Simulation summary

HSE run on Sc₂HfZn [P4/mmm] finished: DOS within ~0.2 eV of EF = 0.652 states/eV per atom, ⟨vF⟩ = 3.137 10⁵ m/s, G_Hill = 54.66 GPa, Young's modulus (Voigt–Reuss–Hill average) = 133.4 GPa, single-crystal elastic constant C11 = 151.7 GPa, single-crystal elastic constant C12 = 25.55 GPa